DFT results

MoTiSi2 in Pmm2, No. 25 / DFT-r2SCAN / unit cell volume 58.04 Å³ / number of formula units Z 1
BeBaP2O7 in P-1, No. 2 / DFT-r2SCAN / unit cell volume (22 atoms) 273.9 Å³
AgZr3N in Cmcm, No. 63 / DFT-r2SCAN / unit cell volume 354.2 Å³ / number of formula units Z 4 / volume per atom 17.71 Å³
USbAs in P4/nmm / DFT-PBEsol / unit cell volume 138.3 Å³ / number of formula units Z 2
2H-SiC in P63mc, No. 186 / PET-OMAD-S (machine-learned potential) / unit cell volume (4 atoms) 41.42 Å³ / volume per atom 10.36 Å³
olivine MnLiPO4 / PET-OMat-S (machine-learned potential) (remark: not the ground state) / unit cell volume 312.3 Å³ / number of formula units Z 4 / volume per atom 11.15 Å³
AgLaMgCa in P4mm, No. 99 / DFT-PBEsol / unit cell volume 110.1 Å³ / number of atoms in the cell 4
H2B2P2O9 in C2, No. 5 / DFT-r2SCAN / unit cell volume 301.8 Å³ / number of atoms in the cell 30
Al2Ni in I4/mmm, No. 139 / DFT-r2SCAN / unit cell volume 178.7 Å³ / number of atoms in the cell 12
Ti3TaC2 in Pm, No. 6 / HSEsol / unit cell volume 77.60 Å³ / number of formula units Z 1
Zr2GeSi3N8 in Pm, No. 6 / DFT-PBEsol / unit cell volume 178.3 Å³ / number of atoms in the cell 14 / volume per atom 12.74 Å³
SiGe in Iba2, No. 45 / GFN1-xTB (tight binding) / unit cell volume (16 atoms) 340.6 Å³
rutile MnF2 in P42/mnm, No. 136 / DFT-PBEsol (remark: not the ground state) / unit cell volume (Z = 2) 77.89 Å³
NiBa4P in P2/m, No. 10 / DFT-r2SCAN / unit cell volume 286.1 Å³ / number of formula units Z 1
Sc2Cu2Be15 in C2/m / DFT-PBE / unit cell volume (Z = 2) 378.9 Å³ / volume per atom 9.970 Å³
NiTa3 in P4/mmm, No. 123 / MACE-MPA-0 (machine-learned potential) / unit cell volume (4 atoms) 65.47 Å³ / volume per atom 16.37 Å³